With r2SCAN, we obtain for GdScO3 in R-3 a magnetic moment of 0.00 μB/atom. With r2SCAN+U shifted to the HSE06 gap, we obtain for PuCe3K3O8 in R-3m a refractive index at 589 nm (across c) of 2.67 and a refractive index at 589 nm (along c) of 1.76. With r2SCAN+rVV10, we obtain for C12H9CoO4 in C2/c an energy above hull of 222 meV/atom, a cohesive energy of 5.28 eV/atom and a density of 1.95 g/cm³. Calculations on C2H3N (acetonitrile) in P21/c with r2SCAN+rVV10 shifted to the HSE06 gap yield an onset of direct absorption at 1 per μm of 8.35 eV, a theoretical onset above band gap of 0.16 eV, an onset of direct absorption at 10 per μm of 8.47 eV, a direct absorption at 589 nm of 0.00 per μm and an efficiency of an ideal solar cell 0.5 μm thick by direct absorption of 0.0 %.